Calculated properties

| Formula | Symmetry | Theory | Remark | B/G ratio | Longitudinal wave speed cL [km/s] | Speed of sound (transverse waves) [km/s] | Debye-averaged speed of sound [km/s] | θD [K] | κph,min [W/(m K)] |
|---|---|---|---|---|---|---|---|---|---|
| Sr2Ag2Zn15 | R-3m | r²SCAN | metallic, and in good metals electrons carry most of the heat | 1.87 | 4.21 | 2.35 | 2.62 | 304 | 0.75 |
| Cr₂FePt₉ | P4/mmm, #123 | r²SCAN | metallic, and in good metals electrons carry most of the heat | 2.57 | 4.54 | 2.30 | 2.57 | 312 | 0.84 |
| Sc₂PtSi | Amm2, #38 | r²SCAN | metallic, and in good metals electrons carry most of the heat | 2.32 | 5.09 | 2.66 | 2.98 | 335 | 0.83 |
| Sc₄RuIr | P4/mmm, #123 | r²SCAN | metallic, and in good metals electrons carry most of the heat | 2.09 | 4.47 | 2.41 | 2.69 | 294 | 0.70 |